Simulation summary

When NpB2 (space group P6/mmm) is calculated with r2SCAN (remark: metallic, and in good metals electrons carry most of the heat), the Pugh ratio (K/G) is 0.95, the longitudinal speed of sound is 5.56 km s⁻¹, the speed of sound (transverse waves) is 3.68 km s⁻¹, the mean sound velocity vm is 4.02 km s⁻¹, the Debye temperature is 529 K and the lower limit of lattice thermal conductivity is 1.4 W m-1 K-1.

When Ho3Rh9Sn3Si2 (space group P-62m) is calculated with r2SCAN, the superconducting critical temperature Tc at μ* = 0.10 without 4f magnetic moments is 0.00 K and the superconducting critical temperature Tc at μ* = 0.16 without 4f magnetic moments is 0.00 K.

We ran HSE06 on AgMnF₆ (silver manganese fluoride) (space group P-1, No. 2) and found that its formation enthalpy is -1.95 eV per atom.

We ran r2SCAN on BaAg2In10 (space group Fmmm) and found that its Ag–Ag nearest-neighbor distance is 2.92 Å, its In–In nearest-neighbor distance is 2.92 Å, its Ag–In nearest-neighbor distance is 2.97 Å and its Ba–In nearest-neighbor distance is 3.73 Å.

When SnGeSeTe (space group R3m) (at 1 GPa) is calculated with HSE06, the calculated direct band gap is 0.607 eV.

We ran r2SCAN on V₂CrB₂ (vanadium chromium boride) (space group P4/mbm, No. 127) (remark: metallic, and in good metals electrons carry most of the heat) and found that its Pugh ratio (K/G) is 1.15, its longitudinal speed of sound is 9.62 km s⁻¹, its speed of sound (transverse waves) is 6.11 km s⁻¹, its mean sound velocity vm is 6.72 km s⁻¹, its Debye temperature is 947 K and its lower limit of lattice thermal conductivity is 2.7 W m-1 K-1.

When ordered Hf₀.₅Zr₀.₅Se (space group Pmma, No. 51) is calculated with r2SCAN+rVV10, the formation enthalpy is -1.20 eV per atom.

We ran r2SCAN+rVV10 on melt-quenched amorphous 78.8ZnO–18.2In₂O₃–3Ga₂O₃ (mol%) (remark: a learned potential made the glass) and found that its average Z*(Ga) is 2.86 e, its average Z*(In) is 3.17 e, its average Z*(O) is -2.10 e and its average Z*(Zn) is 2.11 e.